Computed values

[r2SCAN+rVV10] LaCu2In (Fm-3m): formation energy = -0.29 eV/atom